First-principles data

Crystal; Symmetry; Case; Theory; Remark; Result
ordered Mg0.5Hg0.25Zn0.25Se; I-42m; selenium-site vacancy (V(Se)), Δμ at the growth limit of lowest defect ΔH_f; r²SCAN+rVV10 with HSE06 band edges; further charges may be stable; ΔH_f (E_F = E_VBM + E_g/2) 2.06 eV
Sr2CaLaPt; P4/mmm; -; DFT (r2SCAN); -; "per-atom electron population of the occupied La(5d) states 2.4; occupied La 5d band centre relative to E_F -1.64 eV; per-atom electron population of the occupied La(4f) states 0.2; occupied La 4f band centre relative to E_F -2.65 eV; per-atom electron population of the occupied Pt(5d) states 9.2; occupied Pt 5d band centre relative to E_F -3.59 eV"
CsCl-type NdCd(100) on orthorhombic Sr2Nb2O7(010); -; -; r²SCAN+rVV10 with HSE06 band edges; "this method failed a lab check: a barrier's change between two metals on one substrate; 4f levels left out"; "n-type Schottky barrier -0.13 eV; p-type Schottky barrier 4.18 eV"
K5InO2S; P4/mmm; -; SCAN+rVV10; -; enthalpy of formation -1.2 eV per atom
CuRuTeO6; C2/c; 600 K; DFT (r2SCAN); -; "force from third-order IFCs as % of that from second-order IFCs at classical thermal displacements 21; Γ_4ph as a percentage of Γ_total for heat-carrying phonons 19; percentage contribution of tunneling to thermal conductivity 19"
CeHf7O16; P1; hole transport; HSE06 + spin-orbit coupling; -; "thermoelectric power at 600 K and a carrier density of 1e+18 cm⁻³ 737 μV/K; thermoelectric power at 600 K and a carrier density of 1e+19 cm⁻³ 539 μV/K; thermoelectric power at 600 K and a carrier density of 1e+20 cm⁻³ 343 μV/K; thermoelectric power at 600 K and a carrier density of 1e+21 cm⁻³ 164 μV/K"
BiMg2VO6; Pnma; -; r²SCAN shifted to the HSE06 gap + spin-orbit coupling; -; "long-wavelength refractive index 2.02; clamped-ion dielectric permittivity ε(∞) 4.09; real refractive index (589 nm) 2.08; zero-frequency electronic birefringence Δn(0) 0.072; birefringence value (Δn) at λ = 589 nm 0.084; Abbe value 24"
monoclinic BiO2(100) with a hexagonal K3P(10-10) overlayer; -; -; r²SCAN+rVV10; -; "work of separation 1.41 J m-2; minimum distance across the interface d_min 2.52 angstrom"
V6IrSi; Pm-3; -; DFT (r2SCAN); -; "C11 405 GPa; C12 142 GPa; C44 102 GPa"
Fr2RbAt3; P-3m1; -; r²SCAN+rVV10; -; mean atomic volume 59 A^3/atom
InGa2As3; Cc; at 300 K; r²SCAN+rVV10; -; "force from third-order IFCs as % of that from second-order IFCs at classical thermal displacements 17; Γ_4ph as a percentage of Γ_total for heat-carrying phonons 10; percentage contribution of tunneling to thermal conductivity 1"
LiMnNpO6; P42nm; -; r²SCAN shifted to the HSE06 gap; -; "long-wavelength refractive index 2.58; clamped-ion dielectric permittivity ε(∞) 6.66; real refractive index (589 nm) 2.80; zero-frequency electronic birefringence Δn(0) 0.091; birefringence value (Δn) at λ = 589 nm 0.072; threshold energy for direct absorption of 1 per micrometer 2.64 eV"
Ru4Ni; Immm; (0 0 1) slab, 19.6 Å thin film; hybrid DFT (HSE06); doubtful: it includes the strain energy of another functional's geometry; surface energy per unit area 2.8 J m-2
Ba2SrAlGe2; Ibam; -; DFT (r2SCAN); -; enthalpy of formation -0.5 eV per atom
TaIr3; R-3m; (0001) slab, 11.1 Å thin film; DFT-PBEsol; -; vacuum work function 5.5 eV
ThBC; P4122; -; DFT (r2SCAN); -; resistivity × MFP, worst axis 27.3 ×10⁻¹⁶ Ω m²
NiCu4; C2/m; -; hybrid DFT (HSE06); -; mean atomic volume 12 A^3/atom
Al5As3S3; Pmm2; arsenic-site vacancy (V(As)), 1c site (0.5, 0, 0.26); r²SCAN with HSE06 band edges; further charges may be stable; "ZPL (e⁻ capture at q = +1) 1.19 eV; relaxation energy for electron capture in charge state +1 0.67 eV; mean phonon energy E_ph for capture of an electron by the +1 charge state 21 meV; lower bound on the Huang–Rhys factor S for electron capture in charge state +1 32.4; classical barrier for electron capture by multiphonon emission at a center of charge +1 0.10 eV; emission peak energy for radiative electron capture in charge state +1 0.53 eV"
Fe4O3F5; Imm2; -; r²SCAN+U; -; electron m* (∥ a) 8.1 m0
RhGaSn3; C2/m; -; DFT (r2SCAN); -; total DOS at the Fermi energy calculated with SOC 0.34 per eV per atom
Al2S3 (aluminum sulfide); R-3c; 300 K; DFT (r2SCAN); -; "lattice component of thermal conductivity (κ_l) 11 W/mK; isotopically pure lattice thermal conductivity 11 W/mK; κ_lat (grain size 100 nm) 7.5 W/mK; phonon thermal diffusivity 5.1 mm²/s; constant-volume heat capacity 2.05 MJ/(m³ K); mode-heat-capacity-weighted average anharmonic linewidth as a percentage of frequency 1.2"
La2Ir3PdAl4; P-4m2; -; DFT (r2SCAN); -; mean atomic volume 19 A^3/atom
Rh2Pt2Cu; C2/m; -; DFT (r2SCAN); -; "mean Rh Bader volume 13.8 Å³; mean Pt Bader volume 16.0 Å³; mean Cu Bader volume 10.2 Å³"
Ba2PdIn2; C2/m; -; DFT (r2SCAN); -; resistivity × MFP, worst axis 56.5 ×10⁻¹⁶ Ω m²
CaAu2Al4; Pnma; -; DFT (r2SCAN); -; enthalpy of formation -0.5 eV per atom
Gd2Zr2O5Se2; I4/mmm; -; DFT (r2SCAN); -; asymptotic Curie temperature -7.0 K
wurtzite beryllium oxide; P63mc; boron-on-beryllium substitution (B(Be)); DFT (r2SCAN); -; "metastable ε(+/0) − E_v 7.21 eV; metastable ε(0/−) − E_v 6.06 eV; metastable ε(−/2−) − E_v 7.96 eV; metastable ε(2−/3−) − E_v 7.30 eV"
LaCoIn; Pnma; -; DFT (r2SCAN); -; "mean-field estimate of the ordering temperature 305 K; spin wave (SW) bandwidth W_SW 219 meV; maximum magnon velocity 50 km s⁻¹"
tetragonal Ba2PbO4(110) on top of tetragonal YPO4(100); -; -; r²SCAN+rVV10 with HSE06 band edges; -; "ΔE_v (Ba2PbO4 relative to YPO4) 1.91 eV; ΔE_c (Ba2PbO4 relative to YPO4) -3.55 eV"
Tl3Tb2DySe6; C2/m; -; r²SCAN+rVV10 shifted to the HSE06 gap; -; "b-axis refractive index at 589 nm 2.96; refractive index n along [100] at λ = 589 nm 2.96; refractive index along c* at a wavelength of 589 nm 3.07"
Zr2ZnSb3; P-4m2; -; Eliashberg theory (on r²SCAN's linear response, with PBEsol's spin-orbit correction); -; "Sommerfeld coefficient γ (r2SCAN, SOC-corrected where applicable) 9.37 mJ/(mol K²); r2SCAN superconducting critical temperature from the anisotropic Eliashberg equations with any spin–orbit coupling (SOC) correction applied 0.8 K; electron-phonon coupling constant λ 0.48; superconducting transition temperature from isotropic Eliashberg theory 0.8 K; clean-limit London penetration depth (r2SCAN, with any spin-orbit correction) 66 nm; clean-limit coherence length (r2SCAN, with any SOC correction) 593 nm"
PtSe; P42/mmc; -; HSE06 + spin-orbit coupling; -; "undoped conductivity σ divided by scattering time τ at 600 K 0.00026 ×10¹⁸ per Ω m s; undoped conductivity σ divided by scattering time τ at 900 K 0.016 ×10¹⁸ per Ω m s"